DFT results

Crystal  Theory  Remark  Allen-Feldman thermal conductivity at 300 K [W/(m K)]  Thermal diffusivity at 300 K [mm²/s]
amorphous C59H41 at 1.643 g/cm³  r2SCAN+rVV10  a learned potential made the glass; this method failed its lab check; its conductivities tend to be low  0.861  0.508
SiN$_{1.222}$ glass (mass density 2.443 g cm⁻³)  r2SCAN+rVV10  a learned potential made the glass; this method failed its lab check; its conductivities tend to be low  1.07  0.612
amorphous Ag25Se75  r2SCAN+rVV10  a learned potential made the glass; this method failed its lab check; its conductivities tend to be low  0.192  0.120
AgAsSbSe glass (atomic ratio Ag:As:Sb:Se = 15:15:20:50)  r2SCAN+rVV10  a learned potential made the glass; this method failed its lab check; its conductivities tend to be low  0.175  0.119
Si$_9$O glass (mass density 2.385 g cm⁻³)  r2SCAN+rVV10  a learned potential made the glass; this method failed its lab check; its conductivities tend to be low  0.734  0.424